Computed values

Calculations on the Ac₂Pd₆Si (113) surface (space group P4mm) with r2SCAN yield a surface energy per unit area of 1.10 J/m^2. With r2SCAN, we obtain for the CsRb₂As (111) surface (space group Fm3̄m) (remark: may be polar) a surface energy per unit area of 0.27 J/m^2. Calculations on the (310) surface of ZnSi2N2 (space group Cmc21) with r2SCAN (remark: perhaps lowered by a distortion) yield a surface energy per unit area of 1.01 J/m^2. Calculations on the SrZn₂As₂ (100) surface (space group I4/mmm) (8.0 Å thick film) with r2SCAN yield a surface energy per unit area of 0.79 J/m^2. With LDA, we obtain for the Ag₇Cu₂ (001) surface (space group P1̄) (12.0 Å thick film) (remark: doubtful: it includes the strain energy of another functional's geometry) a surface energy per unit area of 1.70 J/m^2. With r²SCAN+rVV10, we obtain for a (101̄)-oriented surface of CoMnO₃(OH) (space group Pm) a surface energy per unit area of 1.29 J/m^2. With r2SCAN, we obtain for the Ca₂Zn₃Al₆ (112̄1) surface (space group P6̄2m) a surface energy per unit area of 1.02 J/m^2.